DFT results

* Ti5GaSb3 (P6_3/mcm, #193): r²SCAN (remark: metallic, and in good metals electrons carry most of the heat) B/G 1.63, longitudinal wave speed c_L 5.68 km/s, shear sound velocity 3.30 km/s, v_m 3.66 km/s, Debye temperature T_D 417 K, amorphous limit of the lattice thermal conductivity 1.0 W m⁻¹ K⁻¹
* Ti2NbPt (Ama2, #40): r²SCAN (remark: metallic, and in good metals electrons carry most of the heat) B/G 2.04, longitudinal wave speed c_L 5.56 km/s, shear sound velocity 3.03 km/s, v_m 3.37 km/s, Debye temperature T_D 396 K, amorphous limit of the lattice thermal conductivity 1.0 W m⁻¹ K⁻¹
* Mg2RuSn (P6_3/mmc, #194): r²SCAN (remark: metallic, and in good metals electrons carry most of the heat) B/G 2.34, longitudinal wave speed c_L 4.97 km/s, shear sound velocity 2.59 km/s, v_m 2.90 km/s, Debye temperature T_D 322 K, amorphous limit of the lattice thermal conductivity 0.79 W m⁻¹ K⁻¹
* La2CoPt3Ge4 (P-4m2, #115): r²SCAN (remark: metallic, and in good metals electrons carry most of the heat) B/G 2.53, longitudinal wave speed c_L 4.31 km/s, shear sound velocity 2.19 km/s, v_m 2.46 km/s, Debye temperature T_D 274 K, amorphous limit of the lattice thermal conductivity 0.68 W m⁻¹ K⁻¹
* SrAgP (P63/mmc): r²SCAN B/G 1.56, longitudinal wave speed c_L 4.62 km/s, shear sound velocity 2.71 km/s, v_m 3.01 km/s, Debye temperature T_D 313 K, amorphous limit of the lattice thermal conductivity 0.68 W m⁻¹ K⁻¹
* KCuTe (P6_3/mmc, #194): r²SCAN+rVV10 B/G 1.54, longitudinal wave speed c_L 3.78 km/s, shear sound velocity 2.23 km/s, v_m 2.47 km/s, Debye temperature T_D 242 K, amorphous limit of the lattice thermal conductivity 0.50 W m⁻¹ K⁻¹
* Sr3ZnGe2O8 (P-3m1, #164): r²SCAN B/G 2.41, longitudinal wave speed c_L 5.51 km/s, shear sound velocity 2.85 km/s, v_m 3.19 km/s, Debye temperature T_D 398 K, amorphous limit of the lattice thermal conductivity 1.1 W m⁻¹ K⁻¹
* Gd4Ni6Al23 (C2/m): r²SCAN (remark: metallic, and in good metals electrons carry most of the heat) B/G 1.47, longitudinal wave speed c_L 6.36 km/s, shear sound velocity 3.80 km/s, v_m 4.21 km/s, Debye temperature T_D 494 K, amorphous limit of the lattice thermal conductivity 1.2 W m⁻¹ K⁻¹
* MgAu3In (Cm, #8): r²SCAN (remark: metallic, and in good metals electrons carry most of the heat) B/G 3.85, longitudinal wave speed c_L 3.14 km/s, shear sound velocity 1.38 km/s, v_m 1.56 km/s, Debye temperature T_D 176 K, amorphous limit of the lattice thermal conductivity 0.47 W m⁻¹ K⁻¹
* La2Ni3RhSi4 (P-4m2, #115): r²SCAN (remark: metallic, and in good metals electrons carry most of the heat) B/G 1.91, longitudinal wave speed c_L 5.77 km/s, shear sound velocity 3.21 km/s, v_m 3.57 km/s, Debye temperature T_D 419 K, amorphous limit of the lattice thermal conductivity 1.1 W m⁻¹ K⁻¹
* Ti3Pd2Cu (Cmmm, #65): r²SCAN (remark: metallic, and in good metals electrons carry most of the heat) B/G 2.73, longitudinal wave speed c_L 5.40 km/s, shear sound velocity 2.68 km/s, v_m 3.01 km/s, Debye temperature T_D 363 K, amorphous limit of the lattice thermal conductivity 0.98 W m⁻¹ K⁻¹
* SrAg2SiSe2S2 (C2): r²SCAN B/G 2.69, longitudinal wave speed c_L 3.75 km/s, shear sound velocity 1.87 km/s, v_m 2.10 km/s, Debye temperature T_D 218 K, amorphous limit of the lattice thermal conductivity 0.51 W m⁻¹ K⁻¹
* C9H10HoN3O9 (P-1): r²SCAN+rVV10 B/G 2.39, longitudinal wave speed c_L 4.24 km/s, shear sound velocity 2.20 km/s, v_m 2.46 km/s, Debye temperature T_D 343 K, amorphous limit of the lattice thermal conductivity 1.1 W m⁻¹ K⁻¹
* Nb2PdIn (Pmma, #51): r²SCAN (remark: metallic, and in good metals electrons carry most of the heat) B/G 3.05, longitudinal wave speed c_L 4.81 km/s, shear sound velocity 2.30 km/s, v_m 2.58 km/s, Debye temperature T_D 295 K, amorphous limit of the lattice thermal conductivity 0.77 W m⁻¹ K⁻¹
* Hf3Al3C5 (P6_3/mmc, #194): r²SCAN (remark: metallic, and in good metals electrons carry most of the heat) B/G 1.22, longitudinal wave speed c_L 7.20 km/s, shear sound velocity 4.50 km/s, v_m 4.96 km/s, Debye temperature T_D 647 K, amorphous limit of the lattice thermal conductivity 1.7 W m⁻¹ K⁻¹
* Ag2HgSiTeSe3 (Cm, #8): r²SCAN+rVV10 B/G 3.09, longitudinal wave speed c_L 2.96 km/s, shear sound velocity 1.41 km/s, v_m 1.58 km/s, Debye temperature T_D 158 K, amorphous limit of the lattice thermal conductivity 0.36 W m⁻¹ K⁻¹
* C12H12CuN4O4 (C2/c, #15): r²SCAN+rVV10 B/G 2.35, longitudinal wave speed c_L 3.84 km/s, shear sound velocity 2.00 km/s, v_m 2.24 km/s, Debye temperature T_D 317 K, amorphous limit of the lattice thermal conductivity 0.98 W m⁻¹ K⁻¹
* Ag3TaTe2Se2 (Cmm2, #35): r²SCAN+rVV10 B/G 2.27, longitudinal wave speed c_L 2.46 km/s, shear sound velocity 1.29 km/s, v_m 1.45 km/s, Debye temperature T_D 138 K, amorphous limit of the lattice thermal conductivity 0.29 W m⁻¹ K⁻¹
* Sc3Ni8Al (R3m): r²SCAN (remark: metallic, and in good metals electrons carry most of the heat) B/G 2.55, longitudinal wave speed c_L 6.06 km/s, shear sound velocity 3.07 km/s, v_m 3.45 km/s, Debye temperature T_D 436 K, amorphous limit of the lattice thermal conductivity 1.2 W m⁻¹ K⁻¹
* WRh6Sb (P4/mmm, #123): r²SCAN (remark: metallic, and in good metals electrons carry most of the heat) B/G 1.91, longitudinal wave speed c_L 5.74 km/s, shear sound velocity 3.19 km/s, v_m 3.55 km/s, Debye temperature T_D 432 K, amorphous limit of the lattice thermal conductivity 1.1 W m⁻¹ K⁻¹
* PtScF6 (P-1, #2): r²SCAN B/G 1.20, longitudinal wave speed c_L 3.11 km/s, shear sound velocity 1.95 km/s, v_m 2.15 km/s, Debye temperature T_D 266 K, amorphous limit of the lattice thermal conductivity 0.68 W m⁻¹ K⁻¹
* ScMoMn4 (F-43m, #216): r²SCAN (remark: metallic, and in good metals electrons carry most of the heat) B/G 1.35, longitudinal wave speed c_L 5.16 km/s, shear sound velocity 3.15 km/s, v_m 3.48 km/s, Debye temperature T_D 419 K, amorphous limit of the lattice thermal conductivity 1.0 W m⁻¹ K⁻¹
* CuCl (Pa-3): r²SCAN B/G 3.29, longitudinal wave speed c_L 4.41 km/s, shear sound velocity 2.05 km/s, v_m 2.31 km/s, Debye temperature T_D 266 K, amorphous limit of the lattice thermal conductivity 0.71 W m⁻¹ K⁻¹ [experimental value: CuCl (sphalerite, F-43m): Debye temperature 240 K (300 K); CuCl (zincblende, F-43m): longitudinal speed of sound 3.512 km/s (Hill average from single-crystal stiffnesses, ultrasonic pulse), transverse speed of sound 1.456 km/s (Hill average from single-crystal stiffnesses, ultrasonic pulse)]
* Sc3PdGa2 (P4/mmm, #123): r²SCAN (remark: metallic, and in good metals electrons carry most of the heat) B/G 2.22, longitudinal wave speed c_L 5.15 km/s, shear sound velocity 2.73 km/s, v_m 3.05 km/s, Debye temperature T_D 344 K, amorphous limit of the lattice thermal conductivity 0.85 W m⁻¹ K⁻¹